DFT results

RbMn2AlO6 [Cm] by HSE06 => calculated VBM–CBM gap 4.17 eV